With r2SCAN meta-GGA, we obtain for the strontium copper cobalt oxide Sr₂CuCoO₄ (Pmmm) a formation energy of -2.0 eV per atom.

Calculations on the sodium silver selenide NaAgSe (Cmcm) with r2SCAN+rVV10 yield a formation energy of -0.7 eV per atom.

Calculations on intermetallic ReTc₃ (P6̄m2) with r2SCAN meta-GGA yield a formation energy of 0.0 eV per atom.

Calculations on intermetallic YRhPb (P6̄2m) with r2SCAN meta-GGA yield a formation energy of -0.8 eV per atom.